First-principles data

Formula & Space group & Functional & Result \\
\hline
La$_2$Co$_2$GaC & Immm & r²SCAN & unit cell volume (12 atoms) 226.9 Å³ \\
Pr$_2$Fe$_2$O$_3$Se$_2$ & I4/mmm & r²SCAN & cell volume 303.0 Å³; number of formula units Z 2; volume per atom 16.83 Å³ \\
Bi2SnO4 & P21 & r2SCAN+rVV10 & conventional cell volume 243.9 Å³; number of atoms in the cell 14 \\
(H$_3$O)PbFe$_5$(HSO$_4$)$_6$(SO$_4$)$_6$ & P1 & r2SCAN+U & volume of the conventional unit cell 947.0 Å³; number of atoms in the cell 76; volume per atom 12.46 Å³ \\
K$_2$LiSrCl$_5$ & Cmc2$_1$ & r2SCAN+rVV10 & unit cell volume 959.0 Å³; number of atoms in the cell 36 \\
Li3AcAs2 & C2/m & PET-OMat-S (machine-learned potential) & volume of the conventional unit cell (12 atoms) 247.2 Å³ \\
TaNb$_3$P$_4$ & Cmmm & PET-OMat-S (machine-learned potential) & unit cell volume 262.7 Å³; number of formula units Z 2 \\
Ta2TiMo3 & P4/mmm & r2SCAN-L & unit cell volume 99.20 Å³; number of formula units Z 1; volume per atom 16.53 Å³ \\
Li4NI & R-3m & r²SCAN & cell volume V (hexagonal axes) 279.2 Å³; number of formula units Z 3 \\
Cu4Zn4AsP3 & P-43m & r²SCAN & conventional cell volume 183.6 Å³; number of atoms in the cell 12 \\
Mg$_3$CdZn$_2$Te$_6$ & P3m1 & GGA-PBEsol & cell volume V (Z = 1) 380.5 Å³; volume per atom 31.71 Å³ \\
SrBaZrVO$_6$ & F$\bar{4}$3m & GGA-PBEsol & unit-cell volume 515.3 Å³; number of formula units Z 4 \\
K3NbO8 & I-42m & GGA-PBEsol & cell volume 351.4 Å³; number of atoms in the cell 24 \\
LaCuSi & P6$_3$/mmc & GGA-PBE & unit-cell volume 129.4 Å³; number of atoms in the cell 6 \\
CsNaLiLaI$_6$ & R3 & PET-OMAD-S (machine-learned potential) & conventional cell volume (hexagonal axes, Z = 3) 1225 Å³; volume per atom 40.83 Å³ \\
Au$_3$Al$_2$ & Pnma & r²SCAN & volume of the conventional unit cell 353.2 Å³; number of formula units Z 4 \\
AuAg & P-6m2 & EAM (force field) & unit-cell volume (2 atoms) 33.69 Å³ \\
bismuth sulfide (Bi$_2$S$_3$) & P$\bar{3}$m1 & r2SCAN+rVV10 & cell volume V 132.7 Å³; number of formula units Z 1; volume per atom 26.53 Å³ \\
K$_2$Cu$_2$SeTe & P4mm & r²SCAN & unit cell volume 150.0 Å³; number of atoms in the cell 6 \\
double perovskite Ca$_2$ScOsO$_6$ & - & r²SCAN & unit cell volume 238.4 Å³; number of atoms in the cell 20 \\
Cu$_2$InAlSe$_4$ & I$\bar{4}$ & HSE06 & unit cell volume 374.1 Å³; number of formula units Z 2; volume per atom 23.38 Å³ \\
YSc3InN5 & Cm & LDA & conventional cell volume (Z = 2) 236.6 Å³; volume per atom 11.83 Å³ \\
cubic perovskite BaNbO$_3$ & - & r²SCAN & conventional cell volume (5 atoms) 68.88 Å³ \\
InGa$_5$P$_3$Sb$_3$ & P3m1 & HSE06 & cell volume V (12 atoms) 305.5 Å³; volume per atom 25.46 Å³ \\